Calculations on C11b NbSi₂ (I4/mmm) with vdW-DF yield a unit-cell volume of 92.61 Å³ and a number of atoms in the cell of 6.
Calculations on OsB (I4₁md) with PBEsol yield a conventional cell volume (Z = 4) of 82.12 Å³.
With N12, we obtain for Pb₂CdSnTe₄ (P2/m) a unit cell volume of 253.5 Å³ and a number of atoms in the cell of 8.
With r2SCAN, we obtain for FePt₃Cd₂ (P4/mmm) a unit cell volume of 96.35 Å³ and a number of formula units Z of 1.
Calculations on Ta₃NbP₄ (C2) with PET-OMAD-S (machine-learned potential) yield a volume of the conventional unit cell (16 atoms) of 247.6 Å³.
Calculations on SrRuO₃ (I4/mmm) with r2SCAN yield a unit cell volume (Z = 8) of 486.4 Å³ and a volume per atom of 12.16 Å³.
Calculations on CaPdAu₂ (P4/mmm) with r2SCAN yield a cell volume V (Z = 1) of 73.72 Å³.
With PBEsol, we obtain for Cs₂NaP (P6₃/mmc) a unit-cell volume of 302.9 Å³, a number of formula units Z of 2 and a volume per atom of 37.87 Å³.
With SCAN, we obtain for Ca3AuAl3Si2 (P-62m) a unit-cell volume (Z = 1) of 179.9 Å³.
Calculations on SrAu2 (P6/mmm) with PBE yield a cell volume V of 78.56 Å³ and a number of formula units Z of 1.
Calculations on AlBNP (P6̄m2) with r²SCAN+D3(BJ) yield a cell volume V (4 atoms) of 62.42 Å³.
Calculations on As₂S₂Se (R3m) with PET-OMAD-S+D3(BJ) (machine-learned potential) yield a unit cell volume (hexagonal axes, 15 atoms) of 293.3 Å³ and a volume per atom of 19.56 Å³.
Calculations on LaInS₂ (Pmma) with PBEsol yield a unit cell volume of 191.9 Å³, a number of formula units Z of 2 and a volume per atom of 23.99 Å³.
Calculations on Rh₅Cu (P4/mmm) with PET-OMat-S (machine-learned potential) yield a unit cell volume of 82.42 Å³ and a number of atoms in the cell of 6.
With LDA, we obtain for hcp Ar a unit cell volume (2 atoms) of 59.98 Å³ and a volume per atom of 29.99 Å³.
Calculations on RbCuS (P63/mmc) with HSE03 yield a unit cell volume (Z = 2) of 143.0 Å³.
Calculations on MgYSn₂ (P4/mmm) with LDA yield a volume of the unit cell (Z = 1) of 92.87 Å³.
With r2SCAN, we obtain for Ba₄Hf₃TiO₁₁ (P4mm) a unit cell volume of 284.2 Å³ and a number of formula units Z of 1.
With r2SCAN, we obtain for Ag₂MgO₂ (P1̄) a volume of the unit cell (80 atoms) of 1124 Å³ and a volume per atom of 14.05 Å³.
With LDA, we obtain for Sn₆SSe₂Te₃ (C2/m) a unit-cell volume (Z = 2) of 660.8 Å³.
With r2SCAN, we obtain for Ti₆InGe (P6̄m2) a cell volume V of 135.5 Å³ and a number of atoms in the cell of 8.
With r2SCAN, we obtain for TaSiAs (P4/nmm) a cell volume of 96.48 Å³, a number of atoms in the cell of 6 and a volume per atom of 16.08 Å³.
Calculations on violarite (FeNi₂S₄) (Fd3̄m) with optB86b-vdW yield a unit cell volume of 814.8 Å³ and a number of atoms in the cell of 56.
Calculations on BaAgZr₂F₁₁ (I4₁/a) with r2SCAN yield a volume of the conventional unit cell of 1640 Å³ and a number of atoms in the cell of 120.
With r2SCAN, we obtain for IrGaGe (F4̄3m) a conventional cell volume (Z = 4) of 205.1 Å³.
Calculations on SrRuSi₂ (P2₁/m) with r2SCAN yield a unit cell volume of 154.1 Å³ and a number of atoms in the cell of 8.
Calculations on Ti3NbAl2 (P-3m1) with HSE06 yield a volume of the conventional unit cell (6 atoms) of 98.42 Å³.
With r²SCAN+D3(BJ)-ATM, we obtain for CdHgZn₂Te₄ (Cm) a unit cell volume of 502.2 Å³, a number of formula units Z of 2 and a volume per atom of 31.39 Å³.
With MACE-MPA-0 (machine-learned potential), we obtain for HfZrGeO6 (P3m1) a unit cell volume of 94.94 Å³ and a number of atoms in the cell of 9.
With SevenNet-0+D3(BJ) (machine-learned potential), we obtain for HfTiO₄ (Cmmm) a cell volume V (12 atoms) of 138.5 Å³.
With PBEsol, we obtain for Zn₂Al₂N₂SO (Pm) a unit cell volume (Z = 1) of 102.8 Å³.
Calculations on CsCoCl₃ (P6₃/mmc) with r2SCAN yield a conventional cell volume of 273.6 Å³ and a number of atoms in the cell of 10.